Computed values

[r2SCAN] InHf₃N₂ in No. 194, neutral Hf-site vacancy, site 4f at 1/3 2/3 0.13, Hf-rich: formation energy before geometry optimization = 2.93 eV
[r2SCAN] MgBeSiO₄ in No. 146: fully quasi-harmonic mean linear thermal expansivity at room temperature computed with r2SCAN = 2.3 ×10⁻⁶ K⁻¹, absolute ratio of negative- to positive-Grüneisen mode contributions to thermal expansion at room temperature, calculated with r²SCAN = 31 %, thermoelastic relaxation strength at room temperature (r2SCAN) = 0.86 parts per thousand
[r2SCAN] NaSr₂PuO₆ in No. 14, at 300 K: phononic part of the thermal conductivity = 2.3 W m-1 K-1, kL (no isotope scattering) = 2.3 W m-1 K-1, phonon thermal conductivity for a grain size of 100 nm = 1.8 W m-1 K-1, lattice contribution to the thermal diffusivity = 0.97 mm²/s, isochoric volumetric heat capacity = 2.34 MJ/(m³ K), anharmonic linewidth/frequency (heat-capacity-weighted, %) = 3.4
[an optimally tuned hybrid (PBE-based)] BeCdGe2P4 in I-4: optimally tuned short-range exact-exchange fraction = 20.8 %, spread of the Wannier function used for tuning = 3.47 Å²
[r2SCAN] CaLaZnSi3 in Fmmm: unscreened free-carrier plasma energy ħω_p = 2.77 eV, minimum unscreened plasma energy over polarizations = 2.51 eV, ħω of the lowest plasmon = 14.07 eV, solar absorptance at zero transmittance = 50 %, VLT (10 nm film) = 37 %, bandwidth of hyperbolic dispersion = 0.00 eV
[r2SCAN] Ag₂HgF₈ in No. 124: minimum Ag–F interatomic distance = 1.93 angstrom, minimum Hg–F interatomic distance = 2.37 angstrom
[r2SCAN] ilmenite-type MgGeO₃: energy above hull (E_hull) = 9 meV per atom, atomisation energy per atom = 5.16 eV per atom, density ρ = 4.96 g/cc; vs experiment: density = 4.97 g/cm³ (ilmenite)
[r2SCAN] MnRh₃Ga₄ in No. 123: CIELAB lightness = 75, CIE a* = 2, yellowness (b*) = 0.00, CIELAB chroma C* = 2
[r2SCAN] Y₂Pd₄Ga₃ in No. 64: resistivity × MFP, worst axis = 17.6 ×10⁻¹⁶ Ω m²
[LDA] W₃Rh in No. 221, on the lattice of W3Ag: D(E) averaged from about 0.2 eV below to about 0.2 eV above EF = 1.037 states/eV per atom, average Fermi velocity = 5.604 10⁵ m/s
[r2SCAN with HSE06 band edges] Ba₂Mg₃F₁₀ in No. 12, S atom occupying a F lattice site, site 4i at 0.37 0 0.26, in the growth that favours it most (remark: further charges may be stable): formation energy at the VBM for charge state +3 = -4.64 eV, formation energy at the VBM for charge state +2 = -2.61 eV, formation energy at the VBM for charge state 0 = 3.15 eV, formation energy at the VBM for charge state -1 = 7.79 eV
[r2SCAN with spin–orbit coupling] Fe₅Co₆Si in No. 71: net spin magnetization = 2.17 T
[MACE-MPA-0 (machine-learned potential)] WIrNi4 in F-43m, -1% biaxial strain in the (001) plane: average volume per atom = 11.9 Å³ per atom
[rev-vdW-DF2] Ba₄BiAsO₈ in No. 65: calculated min. direct gap = 1.961 eV
[r2SCAN+rVV10] Ta₂Cr(001) surface in No. 139, 4.8 Å film: surface energy σ = 3.07 J m⁻²
[r2SCAN] BaZnO2 in P3121: phonon-induced slope of Eg(T) at room temperature without thermal expansion = -0.83 meV/K, electron-phonon zero-point renormalization of the band gap (fixed lattice) = -373 meV, phonon-induced band gap shift at room temperature (fixed lattice, including zero-point motion) = -525 meV
[r2SCAN] AgCu3F7 in P-1: average second-order on-site IFC of Ag atoms = 67 N/m, average second-order on-site IFC of Cu atoms = 212 N/m, average second-order on-site IFC of F atoms = 109 N/m
[r2SCAN+rVV10] Pb(NH3)2Cl2 in C2/m: electron effective mass me* along the b direction = 0.34 m₀, electron effective mass at 23° from [101̄] = 1.1 m₀, electron effective mass at 18° from [101] = 6.1 m₀
[r2SCAN] TiV3W6Hg2 in P4/nmm: weighted surface energy of the Wulff shape = 0.77 J m⁻², Wulff area ratio A_{hkl}/A_total for the dominant form = 80 %, equilibrium morphology flatness = 7.3, elongation of the Wulff polyhedron = 1, equilibrium crystal shape (ECS) sphericity Ψ = 0.51, energy of formation of a 5 nm nanocrystal = 0.134 eV per atom
[r2SCAN] Mg₄Sb₂O in No. 139: averaged LO-phonon energy ELO = 39 meV
[r2SCAN] NdPtGe2 in Immm: average imaginary part of the interband relative permittivity (800–2500 nm) = 24
[HSE06+D3] Ga₃Se₂S in No. 156, at 2 GPa: average volume per atom = 22.4 Å³ per atom
[vdW-DF3-opt1] CO₂ in No. 136: calculated band gap Eg = 6.46 eV
[revTPSS] CsRb2KH4 in P4/mmm, -1.5% biaxial strain in the (001) plane: E_strain = 1.308 meV per atom, mean in-plane stress (negative in compression) = -0.476 GPa